compound & space group & system & theory & remark & result & measured \\
\hline
Sr₂LaRh & Cm & - & r²SCAN+SOC & - & density of electronic states g(E) within roughly 0.4 eV on either side of the Fermi level 0.780 states/eV per atom & - \\
Mg₁₄InSn & P4/mmm & - & HSEsol & - & density of electronic states g(E) within roughly 0.4 eV on either side of the Fermi level 0.350 states/eV per atom & - \\
Sr4YPt4 & C2/m & - & GGA-PBEsol & - & density of electronic states g(E) within roughly 0.4 eV on either side of the Fermi level 0.491 states/eV per atom & - \\
WMoRuRh & P4/mmm & 2 + 2 superlattice & TM & - & density of electronic states g(E) within roughly 0.4 eV on either side of the Fermi level 0.808 states/eV per atom & - \\
Li₄Ba₃Bi₄ & C2/m & antimony-for-bismuth substitution (6-fold site), site fraction 1/12 & HSE & - & density of electronic states g(E) within roughly 0.4 eV on either side of the Fermi level 0.109 states/eV per atom & - \\
FePd₇ & Fmmm & nickel-for-palladium substitution (next to 12 Pd), site fraction 1/28 & HSE & - & density of electronic states g(E) within roughly 0.4 eV on either side of the Fermi level 0.473 states/eV per atom; spin polarization near the Fermi level -53.77 %; net μ_spin per cell 25.06 Bohr magnetons; largest local magnetic moment (spin contribution) 3.852 Bohr magnetons & - \\
IrIn₃ & Pnma & (100) surface, d_slab = 11.2 Å & r²SCAN+D3(BJ)-ATM & - & density of electronic states g(E) within roughly 0.4 eV on either side of the Fermi level 0.446 states/eV per atom & - \\
TiCo₂Al₅ & P2/m & - & HISS & - & density of electronic states g(E) within roughly 0.4 eV on either side of the Fermi level 0.324 states/eV per atom & - \\
YSc₅S₆ & C2/m & neutral scandium vacancy defect (site 1 of 3), supercell size: 36 atoms & r²SCAN & - & density of electronic states g(E) within roughly 0.4 eV on either side of the Fermi level 0.483 states/eV per atom & - \\
Sr2Ca2SiGe3N4 & Pm & - & r²SCAN & - & density of electronic states g(E) within roughly 0.4 eV on either side of the Fermi level 0.179 states/eV per atom & - \\
HfNbSi₂C₄ & Pm & periodic 2/2 multilayer & GGA-PBEsol & - & density of electronic states g(E) within roughly 0.4 eV on either side of the Fermi level 0.289 states/eV per atom & - \\
rock-salt ScSe & Fm3̄m & - & HSE & - & density of electronic states g(E) within roughly 0.4 eV on either side of the Fermi level 0.509 states/eV per atom & - \\
LaAuSi & P6₃/mmc & - & HSE & - & density of electronic states g(E) within roughly 0.4 eV on either side of the Fermi level 0.394 states/eV per atom & - \\
Fe₃O₄ & Fd3̄m & - & optB86b-vdW & doubtful: the cells may be in different spin or electronic states, so their differences needn't come from the stated change & density of electronic states g(E) within roughly 0.4 eV on either side of the Fermi level 0.861 states/eV per atom; spin polarization near the Fermi level -91.57 %; largest local magnetic moment (spin contribution) 3.390 Bohr magnetons & ordered moment = 3.82 μB (single crystal, for Fe, 298 K, A (tetrahedral) site, 1.2% Ti, room temperature uncertain) \\
Mg2Rh & C2/m & - & HSE & - & density of electronic states g(E) within roughly 0.4 eV on either side of the Fermi level 0.257 states/eV per atom & - \\
RuSiTe4 & Pca21 & 2 + 2 superlattice & GGA-PBEsol & - & density of electronic states g(E) within roughly 0.4 eV on either side of the Fermi level 0.415 states/eV per atom & - \\